Computed values

| Compound | Space group | Theory | Remark | Result |
|---|---|---|---|---|
| Ti3Te2S4 | P-3m1, trigonal | r2SCAN+rVV10 | - | unit cell volume 194.5 Å³; number of atoms in the cell 9 |
| GaBNP | P-6m2 | PBE+D3(BJ) | - | unit cell volume 59.34 Å³; number of formula units Z 1 |
| Sn2Au3La | Immm, orthorhombic | r²SCAN | - | unit cell volume (Z = 4) 564.2 Å³ |
| β-InSe | - | MACE-MPA-0+D3(BJ) (machine-learned potential) | - | unit cell volume (Z = 4) 242.8 Å³ |
| 1T-SnSSe | - | DFT-LDA | - | unit cell volume 69.08 Å³; number of atoms in the cell 3 |
| Zn3MnBa4Ge4 | I-42m, tetragonal | PET-OMat-S (machine-learned potential) | - | unit cell volume 649.7 Å³; number of atoms in the cell 24 |
| ErSc3O6 | Cc | GGA-PBEsol | - | unit cell volume 985.6 Å³; number of atoms in the cell 80; volume per atom 12.32 Å³ |
| BaKI3 | Cmcm, orthorhombic | r2SCAN+rVV10 | - | unit cell volume (20 atoms) 929.6 Å³ |
| Hg5KCl11 | C2/m, monoclinic | r2SCAN+D3 | - | unit cell volume (Z = 2) 922.1 Å³ |
| ZnV2TiC2 | R-3m, rhombohedral | r²SCAN | - | unit cell volume (hexagonal axes) 409.7 Å³; number of atoms in the cell 36; volume per atom 11.38 Å³ |
| cubic BaF2 | Fm-3m | revPBE | - | unit cell volume 253.8 Å³; number of formula units Z 4; volume per atom 21.15 Å³ |
| half-Heusler BiPdSc | F-43m, cubic | r²SCAN | - | unit cell volume 270.7 Å³; number of atoms in the cell 12; volume per atom 22.56 Å³ |
| ScAlO3 | Cm | GGA-PBE | - | unit cell volume (Z = 4) 216.3 Å³ |
| Sr3BiS4 | I4/mmm | r2SCAN+rVV10 | - | unit cell volume 430.6 Å³; number of atoms in the cell 16; volume per atom 26.91 Å³ |
| Y2Co3CuGe4 | P-4m2 | r²SCAN | - | unit cell volume (10 atoms) 159.5 Å³ |
| AgKGeF6 | P312, trigonal | r2SCAN+rVV10 | - | unit cell volume (Z = 1) 145.0 Å³; volume per atom 16.11 Å³ |
| HgMnCl2 | C2/m, monoclinic | SevenNet-0 (machine-learned potential) | doubtful: it relaxed to a cell whose proportions differ from the given one's by over 8% | unit cell volume 248.1 Å³; number of atoms in the cell 8 |
| IrRuHfSi2 | I-4m2, tetragonal | HISS | - | unit cell volume (10 atoms) 150.7 Å³; volume per atom 15.07 Å³ |
| LuNaF4 | P3, trigonal | HSE | - | unit cell volume 212.8 Å³; number of formula units Z 3; volume per atom 11.82 Å³ |
| FeTaB3 | Cmcm, orthorhombic | r²SCAN | - | unit cell volume 175.0 Å³; number of atoms in the cell 20 |
| BiAl2Sb | P-4m2, tetragonal | r2SCAN+rVV10 | - | unit cell volume (4 atoms) 121.8 Å³; volume per atom 30.46 Å³ |
| Ni2K5O6 | Cm, monoclinic | r²SCAN | - | unit cell volume 542.1 Å³; number of atoms in the cell 26; volume per atom 20.85 Å³ |
| C3H3N3Cl4 | C2, monoclinic | r²SCAN | - | unit cell volume (Z = 2) 448.0 Å³ |
| RhRu2YSi2 | Cmmm, orthorhombic | PET-OMat-S (machine-learned potential) | - | unit cell volume (Z = 2) 194.3 Å³; volume per atom 16.19 Å³ |
| Al3Nb3Si2C4 | P-3m1, trigonal | r2SCAN+SOC | - | unit cell volume (12 atoms) 148.7 Å³ |
| Ca3W2P6 | I4/mmm | PET-OMat-S (machine-learned potential) | - | unit cell volume 496.0 Å³; number of formula units Z 2; volume per atom 22.55 Å³ |
| TaHf2N2 | R-3m, rhombohedral | r²SCAN | - | unit cell volume (hexagonal axes, Z = 3) 200.7 Å³ |
| CsH | Cmcm | r²SCAN | - | unit cell volume 236.3 Å³; number of atoms in the cell 8; volume per atom 29.54 Å³ |
| Nb3Ti2S2 | I4/mmm, tetragonal | r²SCAN | - | unit cell volume 241.4 Å³; number of atoms in the cell 14 |
| Ti2MoNbC4 | P4mm | r²SCAN | - | unit cell volume 83.79 Å³; number of formula units Z 1 |
| C2H8N2 | P21/c, monoclinic | HSE06+D3 | - | unit cell volume 168.8 Å³; number of atoms in the cell 24 |
| Mn2CuKS3 | Fmmm, orthorhombic | GGA-PBE | - | unit cell volume (56 atoms) 1236 Å³ |